r2SCAN meta-GGA predicts that Na₃Ca₂TeO₆ in C2/m, monoclinic has a saturation magnetization of 0.065 T and a spin polarization at the Fermi level of 64 %. PBE0 gives B3 AlP a length of lattice vector a of 5.476 Å. Experimentally, AlP (F-43m) has a = 5.463 Å (298 K). r2SCAN meta-GGA predicts that LaNi₄Al₈ in I4/mmm, tetragonal has a rigidity modulus of 88.1 GPa, a Young's modulus E of 215 GPa, a transverse contraction ratio of 0.22, a calculated density of 5.13 g/cm3, a B of 128 GPa and a universal anisotropy of 0.14. r²SCAN+U gives Mg₁₄NiFeO₁₆ in Pmmm, orthorhombic a 11 component of the elastic stiffness tensor in Voigt notation of 322 GPa, a 12 component of the elastic stiffness tensor in Voigt notation of 98.7 GPa, a 13 component of the elastic stiffness tensor in Voigt notation of 99.6 GPa, a 22 component of the elastic stiffness tensor in Voigt notation of 312 GPa, a 23 component of the elastic stiffness tensor in Voigt notation of 95.8 GPa and a 33 component of the elastic stiffness tensor in Voigt notation of 311 GPa. PET-MAD-S 1.6 (machine-learned potential) gives Cd₂Zn₃S₂Te₃ in R3m, rhombohedral an E_form of -0.65 eV per atom. r2SCAN meta-GGA predicts that Sc₃Cu₂ in P4/mbm, tetragonal has a mean Bader charge on scandium atoms of 1.26 e and a mean Bader charge on copper atoms of -1.89 e. r2SCAN meta-GGA gives Y₄Ge₅Si₂ in P2/m, monoclinic an average Bader volume of Y of 16.1 Å^3, an average Bader volume of Ge of 24.4 Å^3 and an average Bader volume of Si of 21.6 Å^3. r²SCAN with HSE06 band edges predicts that a substitutional Co impurity at the Zn site (Co_Zn) in Sr₃ZnPtO₆ in R3̄c, rhombohedral (at the allowed chemical potentials that minimize its formation energy) has a defect formation energy at the valence band maximum (q = +2) of -0.89 eV, a defect formation energy at the valence band maximum (q = +1) of -0.72 eV and a defect formation energy at the valence band maximum (q = -1) of 3.69 eV. r2SCAN meta-GGA gives the (100) surface of TiFeCoGa in F-43m (ending in TiGa over FeCo) a work function Φ of 4.03 eV. HSE06 hybrid DFT gives Sn₂ZnCdTe₄ in P3m1, trigonal (2/2 superlattice) a theoretical bandgap of 0.40 eV. r²SCAN+rVV10 predicts that C₄H₈Br₄Si in P4̄2₁c, tetragonal has an EFG tensor eigenvalue Vzz for Si of 0.42 ×10²¹ V/m², a ηQ(Si) of 0.00, an EFG tensor eigenvalue Vzz for C of 5.26 ×10²¹ V/m², a ηQ(C) of 0.19, an EFG tensor eigenvalue Vzz for Br of 74.2 ×10²¹ V/m² and a ηQ(Br) of 0.02. r2SCAN meta-GGA predicts that TiVZn₄ in F4̄3m, cubic has a calculated density of 6.91 g/cm3, an energy above the convex hull of competing phases of 18 meV/atom, an atomization energy per atom of 2.73 eV per atom and a density of states at the Fermi level of 0.39 per eV per atom. r2SCAN meta-GGA predicts that NbPtAg₄ in F4̄3m, cubic has an E_form of 0.35 eV per atom. r²SCAN shifted to the HSE06 gap predicts that Ba3RuO6 in P21/c has a theoretical absorption onset relative to the band gap of 0.00 eV, a direct absorption onset at α = 10 μm⁻¹ of 1.38 eV, a 589 nm absorption coefficient due to k-conserving transitions of 4.9 per μm and a theoretical maximum power conversion efficiency of a 0.5 μm thick solar cell from direct absorption of 29.1 %. r²SCAN + SOC predicts that TiPdCuAu in I4̄m2, tetragonal has a Cu orbital moment for magnetization along the a axis of 0.000 μ_B and an Au orbital moment for magnetization along the a axis of 0.000 μ_B. r2SCAN meta-GGA predicts that a statistically disordered mixed crystal of Cu₀.₁₂₅Ag₀.₈₇₅AlS₂ in I4̄2d, tetragonal has an E_form of -0.91 eV per atom. r²SCAN+SOC predicts that CuScSe₂ in P3m1, trigonal has a V/N of 24.7 Å³ per atom. LDA+U gives RbNa₂MnO₄ in I4̄, tetragonal (in the RbNa₂ReO₄ lattice) a highest spin moment of any atom of 1.830 μ_B. r²SCAN+rVV10 gives the (110) surface of C2H7N4NaO2 in Pnma (ending in 2 H (out of H4N4) over H, HO (out of NaCHO2), C (out of CHN2), half a plane of H, HN2 (out of CHN2), NaCO (out of NaCHO2), H2N4 (out of H4N4) and H) a height of occupied surface states above the valence-band maximum (VBM) of 0.20 eV and an isotropic surface stress f (tensile positive) of 0.1 N/m. r²SCAN+rVV10 predicts that GaSnBr₅ in Cc, monoclinic has a Br 4p PDOS per atom integrated over occupied states of 5.3 and a centre of gravity of the occupied Br 4p states with respect to the top of the valence band of -1.87 eV. r2SCAN meta-GGA predicts that BaSrPtAg in F4̄3m, cubic has a Ba 5p PDOS per atom integrated over occupied states of 6.0, an EF-referenced center of mass of the occupied Ba 5p partial DOS of -13.89 eV, a Pt 5d PDOS per atom integrated over occupied states of 9.5, an EF-referenced center of mass of the occupied Pt 5d partial DOS of -2.59 eV, an Ag 4d PDOS per atom integrated over occupied states of 9.9 and an EF-referenced center of mass of the occupied Ag 4d partial DOS of -5.19 eV. r2SCAN meta-GGA gives LaNi2B2 in C2/c a bare plasma frequency ωpl of 2.96 eV, a root-mean-square Fermi velocity of 3.04 ×10⁵ m/s, an interconnect figure of merit ρλ of 18.0 ×10⁻¹⁶ Ω m², a lowest plasma frequency ωp of 2.79 eV, a plasma frequency along the direction where it is highest of 3.20 eV and a ρ × λ (best axis) of 16.2 ×10⁻¹⁶ Ω m². r2SCAN meta-GGA gives Hf3Co2Pd in P4/mmm an average Bader volume of Hf of 14.2 Å^3, an average Bader volume of Co of 17.9 Å^3 and an average Bader volume of Pd of 21.5 Å^3. r2SCAN meta-GGA predicts that HfCo₂Pd in P4/mmm, tetragonal has a worst-axis ρ0λ of 16.1 ×10⁻¹⁶ Ω m² and a transport spin polarization Pt of -35 %.